Calculated properties

Q: What does HSE06 give for tetragonal manganese mononitride?
A: The volume of the unit cell is 37.67 Å³ and the number of atoms in the cell is 4.

Task: estimate the r2SCAN result for rhombohedral BaTeO₃ (barium tellurite) in R3c, no. 161.
Answer: volume of the conventional unit cell (hexagonal axes) 533.7 Å³ and number of formula units Z 6

Task: estimate the PET-MAD-S 1.6 (machine-learned potential) result for CaNa2I4 in C2/m.
Answer: volume of the unit cell 530.3 Å³, number of atoms in the cell 14 and volume per atom 37.88 Å³

Task: estimate the r2SCAN result for trigonal Sn₃Ge₈Si in P3m1, no. 156.
Answer: unit cell volume 306.2 Å³ and number of atoms in the cell 12

Q: What does r2SCAN give for cubic Ba₃SiO₅ (tribarium silicate) in P4̄3m, no. 215?
A: The volume of the conventional unit cell (Z = 1) is 165.3 Å³.

Task: estimate the r2SCAN+rVV10 result for pyrochlore lanthanum hafnate.
Answer: unit cell volume 1241 Å³ and number of atoms in the cell 88

Q: What does r2SCAN+rVV10 give for monoclinic HgTi₂N₂Cl₄ in P2₁/c, no. 14?
A: The volume of the unit cell is 1082 Å³ and the number of formula units Z is 6.

Q: What does r2SCAN give for monoclinic TiNb₂C₂ in C2/c, no. 15?
A: The unit cell volume is 257.8 Å³ and the number of formula units Z is 4.

Q: What does PBE+D3 give for rhombohedral Sr₃Cr₂O₈ in R3̄m, no. 166?
A: The volume of the unit cell (hexagonal axes, 39 atoms) is 541.7 Å³.

Q: What does PBEsol give for tetragonal V₆WFe in P4/mmm, no. 123?
A: The cell volume is 103.2 Å³ and the number of atoms in the cell is 8.

Task: estimate the PBE result for hexagonal Gd₆SiSb₂ in P6̄2m, no. 189.
Answer: volume of the unit cell (9 atoms) 254.2 Å³

Task: estimate the r2SCANh result for hexagonal LaCu₂ in P6/mmm, no. 191.
Answer: unit cell volume 62.25 Å³, number of formula units Z 1 and volume per atom 20.75 Å³

Task: estimate the r2SCAN+rVV10 result for tetragonal CoRuPd₂Si₂ in P4̄m2, no. 115.
Answer: cell volume V 80.86 Å³, number of formula units Z 1 and volume per atom 13.48 Å³

Q: What does r2SCAN+rVV10 give for orthorhombic VPdCuP₂ in Pnma, no. 62?
A: The unit cell volume (40 atoms) is 540.0 Å³ and the volume per atom is 13.50 Å³.

Q: What does PBE give for cubic LiI (lithium iodide) in Fm3̄m, no. 225?
A: The unit cell volume (Z = 4) is 218.1 Å³.

Q: What does SevenNet-l3i5 (machine-learned potential) give for YCuZn4 in R3m?
A: The unit cell volume (hexagonal axes, Z = 3) is 301.3 Å³.